DFT results

| Compound | Symmetry | Theory | Calculated band gap [eV] |
|---|---|---|---|
| AlSb₂S₄Br | C2/m, #12 | HSE06 hybrid DFT | 1.95 |
| Na₂Sc₂MoO₆ | C2/m, #12 | HSE06 hybrid DFT | 1.70 |